Ag<sub>2</sub>Ta<sub>4</sub>O<sub>11</sub> [R-3c, #167] / DFT (r2SCAN) / static ε<sub>r</sub>: 75.2